formula	space group	theory	result
tetragonal Pt<sub>3</sub>PdLa<sub>2</sub>As<sub>4</sub>	P-4m2, #115	DFT (r2SCAN)	electrons per atom (filled shells, La 5d) 2.1; band centre from the Fermi level (filled shells, La 5d) -3.05 eV; electrons per atom (filled shells, La 4f) 0.2; band centre from the Fermi level (filled shells, La 4f) -2.03 eV; electrons per atom (filled shells, Pd 4d) 9.2; band centre from the Fermi level (filled shells, Pd 4d) -3.22 eV
orthorhombic Am<sub>2</sub>CeO<sub>4</sub>	Pbam, #55	r2SCAN+U	electrons per atom (filled shells, Ce 5d) 1.2; band centre from the Fermi level (filled shells, Ce 5d) -4.98 eV; electrons per atom (filled shells, Ce 4f) 1.2; band centre from the Fermi level (filled shells, Ce 4f) -0.60 eV; electrons per atom (filled shells, Am 6d) 1.1; band centre from the Fermi level (filled shells, Am 6d) -4.66 eV
monoclinic GdVO<sub>8</sub>Se<sub>2</sub>	P2<sub>1</sub>/m, #11	DFT (r2SCAN)	electrons per atom (filled shells, Gd 5d) 1.1; band centre from the valence band top (filled shells, Gd 5d) -3.47 eV; electrons per atom (filled shells, Gd 4f) 7.1; band centre from the valence band top (filled shells, Gd 4f) -2.77 eV; electrons per atom (filled shells, V 3d) 2.9; band centre from the valence band top (filled shells, V 3d) -3.49 eV
Cs2LiTaSe4	Fddd	r2SCAN+rVV10	electrons per atom (filled shells, Cs 5p) 6.0; band centre from the valence band top (filled shells, Cs 5p) -7.90 eV; electrons per atom (filled shells, Ta 5d) 3.7; electrons per atom (filled shells, Se 4p) 4.8; band centre from the valence band top (filled shells, Se 4p) -1.57 eV
tetragonal Cr<sub>2</sub>ThSi<sub>2</sub>	I4/mmm, #139	DFT (r2SCAN)	electrons per atom (filled shells, Si 3p) 3.0; band centre from the Fermi level (filled shells, Si 3p) -3.34 eV
Co2RhAl3	P4/mmm	DFT (r2SCAN)	electrons per atom (filled shells, Co 3d) 8.1; band centre from the Fermi level (filled shells, Co 3d) -1.91 eV; electrons per atom (filled shells, Rh 4d) 8.5; band centre from the Fermi level (filled shells, Rh 4d) -3.35 eV; electrons per atom (filled shells, Al 3p) 2.2; band centre from the Fermi level (filled shells, Al 3p) -4.40 eV
tetragonal Pd<sub>3</sub>IrCa<sub>2</sub>Si<sub>4</sub>	P-4m2, #115	DFT (r2SCAN)	electrons per atom (filled shells, Ir 5d) 8.2; band centre from the Fermi level (filled shells, Ir 5d) -3.51 eV; electrons per atom (filled shells, Pd 4d) 9.3; band centre from the Fermi level (filled shells, Pd 4d) -4.32 eV; electrons per atom (filled shells, Si 3p) 3.0; band centre from the Fermi level (filled shells, Si 3p) -3.72 eV
triclinic C<sub>10</sub>H<sub>16</sub>N<sub>6</sub>O<sub>4</sub>S	P-1, #2	r2SCAN+rVV10	electrons per atom (filled shells, C 2p) 2.6; band centre from the valence band top (filled shells, C 2p) -4.82 eV; electrons per atom (filled shells, H 1s) 0.5; band centre from the valence band top (filled shells, H 1s) -6.35 eV; electrons per atom (filled shells, O 2p) 4.9; band centre from the valence band top (filled shells, O 2p) -3.55 eV